Simulation summary

barium monosilicide (BaSi) [#63], p-type conduction by r2SCAN+SOC (remark: The undoped crystal's own electrons and holes change the coefficient by 10 μV/K or more up to 10²⁰ per cm³ at 300 K, up to 10²⁰ at 600 K and up to 10²¹ at 900 K, and the second set's often at heavier doping and lower temperature too. Those values, of which some even have their sign reversed, hang on the overlap, and on giving electrons and holes the same relaxation time. r2SCAN can close a real gap. HSE06 gives these bands no gap) => Seebeck coefficient at 300 K (doping 1e+18 per cm³) -3 μV/K, Seebeck coefficient at 300 K (doping 1e+19 per cm³) -3 μV/K, Seebeck coefficient at 300 K (doping 1e+20 per cm³) -2 μV/K, Seebeck coefficient at 300 K (doping 1e+21 per cm³) 13 μV/K
calcium cyanate (CaC₂O₂N₂) [#161], negative charge carriers (e⁻) by r2SCAN+SOC => Seebeck coefficient at 300 K (doping 1e+18 per cm³) -740 μV/K, Seebeck coefficient at 300 K (doping 1e+19 per cm³) -542 μV/K, Seebeck coefficient at 300 K (doping 1e+20 per cm³) -343 μV/K, Seebeck coefficient at 300 K (doping 1e+21 per cm³) -141 μV/K